DFT results

crystal & space group & system & functional & remark & result \\
\hline
LaTiSbO$_6$ & P312 & - & r²SCAN, harmonic, at constant volume & - & constant-volume heat capacity at 298 K (r2SCAN, harmonic approximation) 170.1 J/(mol K) \\
SrAgAu$_4$ & F$\bar{4}$3m & - & DFT (r2SCAN) & - & energy above the hull (EAH) 21 meV atom⁻¹; cohesive energy (E$_{coh}$) 3.50 eV per atom; density of states at the Fermi level 0.32 per eV per atom; band value of the electronic specific heat coefficient 4.50 mJ/(mol K²); density ρ 13.21 g cm⁻³; SOC-corrected formation energy -0.444 eV per atom \\
Y3ScS4 & Pm-3m & - & PET-OMAD-S (machine-learned potential) & - & mean coefficient of linear thermal expansion at T = 300 K 10.57 ppm/K; overall Grueneisen parameter (T = 300 K) 1.666; constant-pressure heat capacity at 300 K 184.48 J/(mol K); entropy at 298.15 K 229.36 J/(mol K) \\
a-SnAlInO$_x$ (Sn:Al:In = 58:23:19) & - & - & r²SCAN+rVV10 & a learned potential made the glass & vibrational entropy at 300 K 2.24 k_B per atom; ZPVE 72.1 meV atom⁻¹ \\
LaScIr$_2$Ga$_2$ & P$\bar{3}$m1 & - & DFT (r2SCAN) & - & energy above the hull (EAH) 48 meV atom⁻¹; cohesive energy (E$_{coh}$) 5.53 eV per atom; density of states at the Fermi level 0.74 per eV per atom; band value of the electronic specific heat coefficient 10.38 mJ/(mol K²); density ρ 10.01 g cm⁻³; SOC-corrected formation energy -0.873 eV per atom \\
PrCrO$_4$(100) & I4$_1$/amd & 3.6 Å film & PBEsol+DMFT & - & linear specific heat coefficient γ 33.222 mJ/(mol K²) \\
Ti$_3$Al & Pm$\bar{3}$n & on the lattice of V3Al & PBEsol+DMFT & - & linear specific heat coefficient γ 14.776 mJ/(mol K²) \\
AgMn$_2$InS$_4$ & I$\bar{4}$2m & - & DFT (r2SCAN) & - & C$_V$,m at 50 K 63.2 J/(mol K); C$_V$,m at 100 K 114.4 J/(mol K); C$_V$,m at 200 K 166.4 J/(mol K); C$_V$,m at 298 K 183.2 J/(mol K); C$_V$,m at 600 K 195.2 J/(mol K); C$_V$,m at 1000 K 197.6 J/(mol K) \\